Calculated properties

compound  space group  theory  remark  result
tetragonal AgCd2InSe4  I-4, No. 82  DFT (PBEsol)  -  net magnetic moment 0.00 μB per formula unit
tetragonal VAuGa2  P4/mmm, No. 123  r2SCAN meta-GGA  -  net moment 0.00 μB/formula unit
trigonal Li3Cu4Si2  P-3m1, No. 164  r2SCAN meta-GGA  -  total spin moment 0.00 μB per formula unit
cubic WCo2  Fd-3m, No. 227  r²SCAN+rVV10  another spin order may be lower  magnetic moment 3.84 μB per formula unit
β-Mo2N  -  vdW-DF3-opt2  -  total spin moment 0.00 μB per formula unit
GaI  Cmcm  HSE06+D3  -  total magnetic moment per formula unit 0.00 μB
rhombohedral MgYCo3Cu  R3m, No. 160  r2SCAN meta-GGA  another spin order may be lower  net magnetic moment 3.58 μB per formula unit
BiZr31O64  Cm  r2SCAN meta-GGA  -  magnetic moment 0.00 μB per formula unit
hexagonal Cd3Zn  P63/mmc, No. 194  r²SCAN+rVV10  -  total spin moment 0.00 μB/formula unit
Zr2Ni  I4/mmm  r2SCAN meta-GGA  -  magnetic moment per formula unit 0.00 μB
Sm2O2(CO3)  C2/c  r2SCAN meta-GGA  4f moments left out  total spin moment per formula unit 0.00 μB
CoVO3  P-1  r²SCAN+U  -  total spin moment 0.00 μB per formula unit